Compound & Symmetry & Functional & Result \\
\hline
La$_{3}$Si & Cmcm, No. 63 & DFT (r2SCAN) & Bader volume averaged over La sites 32.8 Å3; Bader volume averaged over Si sites 32.9 Å3 \\
Ag$_{2}$GeS$_{2}$Te & Imm2, No. 44 & r2SCAN+rVV10 & Bader volume averaged over Ag sites 22.6 Å3; Bader volume averaged over Ge sites 16.4 Å3; Bader volume averaged over Te sites 36.4 Å3; Bader volume averaged over S sites 25.5 Å3 \\
CeHf$_{3}$N$_{4}$ & R-3m, No. 166 & DFT (r2SCAN) & Bader volume averaged over Ce sites 17.8 Å3; Bader volume averaged over Hf sites 11.0 Å3; Bader volume averaged over N sites 12.4 Å3 \\
B$_{2}$CuRh$_{5}$Zn$_{2}$ & P4/mbm, No. 127 & DFT (r2SCAN) & Bader volume averaged over Rh sites 15.2 Å3; Bader volume averaged over Cu sites 10.8 Å3; Bader volume averaged over Zn sites 11.0 Å3; Bader volume averaged over B sites 6.3 Å3 \\
Ga$_{5}$In$_{2}$Zn$_{4}$ & C2/m, No. 12 & DFT (r2SCAN) & Bader volume averaged over Zn sites 16.2 Å3; Bader volume averaged over In sites 23.6 Å3; Bader volume averaged over Ga sites 19.3 Å3 \\
Ca$_{4}$Cu$_{2}$Zn$_{3}$ & C2/m, No. 12 & DFT (r2SCAN) & Bader volume averaged over Ca sites 17.8 Å3; Bader volume averaged over Cu sites 24.9 Å3; Bader volume averaged over Zn sites 29.8 Å3 \\
CrCu$_{3}$F$_{12}$Tl$_{2}$ & C2/m, No. 12 & r2SCAN+U & Bader volume averaged over Tl sites 33.8 Å3; Bader volume averaged over Cu sites 8.9 Å3; Bader volume averaged over Cr sites 6.3 Å3; Bader volume averaged over F sites 14.2 Å3 \\
As$_{2}$Ge$_{2}$NaRb & P3m1, No. 156 & r2SCAN+rVV10 & Bader volume averaged over Rb sites 27.6 Å3; Bader volume averaged over Na sites 10.2 Å3; Bader volume averaged over Ge sites 27.4 Å3; Bader volume averaged over As sites 30.9 Å3 \\
Ni$_{5}$Ti$_{7}$Zr & Imm2, No. 44 & DFT (r2SCAN) & Bader volume averaged over Zr sites 17.7 Å3; Bader volume averaged over Ti sites 12.6 Å3; Bader volume averaged over Ni sites 16.8 Å3 \\
Y3Sc3CoIn2 & P-62m & DFT (r2SCAN) & Bader volume averaged over Y sites 19.3 Å3; Bader volume averaged over Sc sites 15.5 Å3; Bader volume averaged over Co sites 36.6 Å3; Bader volume averaged over In sites 41.9 Å3 \\
Cu$_{2}$O$_{19}$Rb$_{2}$Si$_{8}$ & P2$_{1}$/m, No. 11 & r2SCAN+U & Bader volume averaged over Rb sites 27.6 Å3; Bader volume averaged over Cu sites 14.5 Å3; Bader volume averaged over Si sites 2.8 Å3; Bader volume averaged over O sites 18.2 Å3 \\
F$_{6}$FeNb & P-1, No. 2 & r2SCAN+U & Bader volume averaged over Fe sites 9.6 Å3; Bader volume averaged over Nb sites 10.4 Å3; Bader volume averaged over F sites 15.5 Å3 \\
Ca4Ag2ZnGa & R-3m & DFT (r2SCAN) & Bader volume averaged over Ca sites 15.1 Å3; Bader volume averaged over Ag sites 34.7 Å3; Bader volume averaged over Zn sites 32.1 Å3; Bader volume averaged over Ga sites 35.8 Å3 \\
Pd$_{3}$Sn$_{4}$Sr$_{2}$ & Fmmm, No. 69 & DFT (r2SCAN) & Bader volume averaged over Sr sites 19.7 Å3; Bader volume averaged over Pd sites 22.3 Å3; Bader volume averaged over Sn sites 27.7 Å3 \\
C$_{6}$H$_{8}$N$_{2}$ & P2$_{1}$/c, No. 14 & r2SCAN+rVV10 & Bader volume averaged over C sites 9.1 Å3; Bader volume averaged over H sites 6.0 Å3; Bader volume averaged over N sites 16.0 Å3 \\
Ca$_{2}$NNiPd & P4/mmm, No. 123 & DFT (r2SCAN) & Bader volume averaged over Ca sites 13.1 Å3; Bader volume averaged over Ni sites 16.9 Å3; Bader volume averaged over Pd sites 30.8 Å3; Bader volume averaged over N sites 13.4 Å3 \\
IrMgSc & I4mm, No. 107 & DFT (r2SCAN) & Bader volume averaged over Sc sites 12.0 Å3; Bader volume averaged over Mg sites 8.3 Å3; Bader volume averaged over Ir sites 35.0 Å3 \\
FeRuV$_{14}$ & P4/mmm, No. 123 & DFT (r2SCAN) & Bader volume averaged over V sites 12.3 Å3; Bader volume averaged over Fe sites 15.9 Å3; Bader volume averaged over Ru sites 19.8 Å3 \\
Cu2MgO4 & P3m1 & DFT (r2SCAN) & Bader volume averaged over Cu sites 8.0 Å3; Bader volume averaged over Mg sites 4.9 Å3; Bader volume averaged over O sites 12.5 Å3 \\
GaPt$_{2}$Y$_{2}$ & C2/c, No. 15 & DFT (r2SCAN) & Bader volume averaged over Y sites 15.5 Å3; Bader volume averaged over Pt sites 26.1 Å3; Bader volume averaged over Ga sites 19.4 Å3 \\
BaZn2InSn & P4/nmm & DFT (r2SCAN) & Bader volume averaged over Ba sites 27.6 Å3; Bader volume averaged over Zn sites 20.2 Å3; Bader volume averaged over In sites 27.8 Å3; Bader volume averaged over Sn sites 31.0 Å3 \\
NbZn$_{5}$ & Cmmm, No. 65 & DFT (r2SCAN) & Bader volume averaged over Nb sites 15.8 Å3; Bader volume averaged over Zn sites 14.4 Å3 \\
GaZr$_{3}$ & Pm-3n, No. 223 & DFT (r2SCAN) & Bader volume averaged over Zr sites 19.3 Å3; Bader volume averaged over Ga sites 25.2 Å3 \\
Bi$_{2}$InLa & P4/mmm, No. 123 & r2SCAN+rVV10 & Bader volume averaged over La sites 23.7 Å3; Bader volume averaged over In sites 27.3 Å3; Bader volume averaged over Bi sites 33.6 Å3 \\
B$_{10}$CoSr$_{2}$ & Pbam, No. 55 & DFT (r2SCAN) & Bader volume averaged over Sr sites 15.7 Å3; Bader volume averaged over Co sites 11.4 Å3; Bader volume averaged over B sites 9.4 Å3 \\
La$_{2}$O$_{9}$Ti$_{3}$ & P6$_{3}$/m, No. 176 & DFT (r2SCAN) & Bader volume averaged over La sites 19.8 Å3; Bader volume averaged over Ti sites 8.4 Å3; Bader volume averaged over O sites 16.6 Å3 \\
AlHf$_{6}$N & R-3, No. 148 & DFT (r2SCAN) & Bader volume averaged over Hf sites 19.8 Å3; Bader volume averaged over Al sites 22.4 Å3; Bader volume averaged over N sites 11.9 Å3 \\
CO$_{5}$Sc$_{6}$ & C2/m, No. 12 & DFT (r2SCAN) & Bader volume averaged over Sc sites 9.4 Å3; Bader volume averaged over C sites 15.7 Å3; Bader volume averaged over O sites 12.6 Å3 \\
ScNiRuSi2 & I-4m2 & DFT (r2SCAN) & Bader volume averaged over Sc sites 11.2 Å3; Bader volume averaged over Ni sites 13.4 Å3; Bader volume averaged over Ru sites 19.8 Å3; Bader volume averaged over Si sites 14.4 Å3 \\
CuF$_{5}$Pd & P1, No. 1 & r2SCAN+U+rVV10 & Bader volume averaged over Cu sites 9.6 Å3; Bader volume averaged over Pd sites 12.4 Å3; Bader volume averaged over F sites 12.4 Å3 \\
silver metaphosphate (AgPO$_{3}$) & P2$_{1}$/c, No. 14 & DFT (r2SCAN) & Bader volume averaged over Ag sites 20.1 Å3; Bader volume averaged over P sites 2.8 Å3; Bader volume averaged over O sites 14.4 Å3 \\
Ir$_{3}$Sb$_{4}$U$_{3}$ & I-43d, No. 220 & DFT (r2SCAN) & Bader volume averaged over U sites 20.8 Å3; Bader volume averaged over Ir sites 22.7 Å3; Bader volume averaged over Sb sites 24.1 Å3 \\